Simulation summary

Formula & Symmetry & System & Method & Result \\
\hline
Rb$_2$CoS$_2$ & No. 72 & at T = 300 K & r²SCAN+rVV10 & v$_{median}$ of heat carriers along the axis of largest κ 1.4 km s⁻¹; median phonon scattering time for heat-carrying modes in the direction of best heat conduction 6.6 ps \\
AuGaTe$_2$ & No. 122 & - & PET-OMat-S (machine-learned potential) & V/N 31 Å³/atom \\
La2Pt4AuAl3 & P-4m2 & - & r2SCAN meta-GGA & EFG tensor eigenvalue V$_{zz}$ for La 6.02 ×10²¹ V/m²; EFG asymmetry (La) 0.99; absolute value of the nuclear quadrupole coupling constant of lanthanum 30.0 MHz; highest La NQR frequency 5.75 MHz \\
W$_4$Fe$_4$Si$_3$As & No. 215 & temperature: 300 & r2SCAN meta-GGA & four-phonon contribution to the total scattering rate of heat-carrying phonons at room temperature (BTE, r2SCAN) 1.0 %; phonon mean free path at 50% cumulative lattice thermal conductivity at room temperature (BTE, r2SCAN) 129.4 nm \\
C15H14N2O4 & C2/c & - & HSE06 hybrid DFT & theoretical band gap E$_g$ 4.7 eV \\
GdYO$_2$Te & No. 107 & - & r2SCAN meta-GGA & effective mass of electrons 1.80 m₀ \\
Au$_2$InSbSe$_4$ & No. 1 & - & r²SCAN+rVV10 & first moment of the normalized gold partial phonon density of states 69 cm-1; first moment of the normalized indium partial phonon density of states 114 cm-1; first moment of the normalized antimony partial phonon density of states 102 cm-1; first moment of the normalized selenium partial phonon density of states 144 cm-1 \\
Ca$_3$In$_2$As$_4$ & No. 58 & (0 1 0) face, Ca-terminated, with As beneath, from the bulk band edges & HSE06 hybrid DFT & E$_{vac}$ − E$_{VBM}$ 3.2 eV \\
TlSmTe$_2$ & No. 166 & - & r²SCAN+rVV10 & valence-band separation E$_{v1}$ − E$_{v2}$ 0.91 eV \\
Ti$_4$NbVSi$_4$ & No. 83 & - & DFT (PBEsol) & theoretical band gap E$_g$ 0.0 eV \\
Sr$_2$IrRuFe$_2$Pb$_4$ & No. 21 & - & PBEsol+DMFT & maximum dynamically screened moment of a d shell in the paramagnetic state 2.315 μ_B; highest instantaneous on-site magnetic moment of the d electrons 2.589 μ_B \\
K$_2$NaN$_9$ & No. 12 & - & r2SCAN meta-GGA & effective mass of electrons 1.13 m₀ \\
Mo2InGaO6 & Pm & - & r2SCAN meta-GGA & D(E) averaged from about 0.2 eV below to about 0.2 eV above E$_F$ 0.088 states/eV per atom; maximum atom-resolved spin moment 1.322 μ_B \\
Ba$_2$S$_3$ & No. 8 & - & r²SCAN+rVV10 shifted to the HSE06 gap & RI at 589 nm (along b) 2.16; refractive index at 589 nm at 28° to the c axis 2.17; refractive index at 589 nm in a direction 36° from the a axis 2.54 \\
YIrGa$_2$ & No. 63 & - & r2SCAN meta-GGA & N(E$_F$) with SOC 0.57 per eV per atom \\
Sc$_2$HfAs$_3$ & No. 139 & - & r2SCAN meta-GGA & rigidity modulus 70.7 GPa; E-modulus 173 GPa; Poisson's coefficient ν 0.23; mass density 6.78 g/cm³; modulus of hydrostatic compression 106 GPa; universal anisotropy 0.56 \\